First-principles data

Compound	Space group	Functional	Remark	Total magnetic moment [μB/formula unit]
KHgClF2	Pm, no. 6	r2SCAN	-	0.00
palladium telluride (Pd2Te3)	R-3, no. 148	r2SCAN	-	0.00
sodium indium plutonium bromide (NaIn2PuBr6)	R3, no. 146	r2SCAN+rVV10	-	5.0
Fe-Co-Pt compound Fe5Co4Pt	P4/mmm, no. 123	LDA	another spin order may be lower	20.38
iron beryllium silicide (FeBeSi)	P3_212, no. 153	r2SCAN	-	0.00
Ca-Cu-Sn compound CaCuSn	P6_3/mmc, no. 194	PBE	-	0.00
Sr-Fe-Sn compound SrFeSn3	Fmm2, no. 42	LDA	another spin order may be lower	1.02
Ni4Pt	I4/m	r2SCAN	-	3.52